Computed values

Co1 Te4 V1 (P2/m); r²SCAN+rVV10; N(E$_{F}$) including spin-orbit coupling: 0.64 per eV per atom
dimolybdenum nitride (001) with an iridium(111) overlayer; r²SCAN+rVV10 (remark: this method failed its lab check); interface separation energy: 4.26 J/m2; W$_{adh}$ (upper limit 2 × metal surface energy): 4.26 J/m2; contact angle (CA): 62 degrees
Ni2 Si2 Sr1(112) surface (Cmcm), terminated by Si over Sr; r2SCAN; workfunction: 4.03 eV
Np1 O6 Tl1 W1 (C2/m); r2SCAN; modulus of the Np atomic spin moment with SO coupling: 1.60 μ_B; total spin moment M$_{spin}$ with spin–orbit coupling (SOC): 1.88 μB per formula unit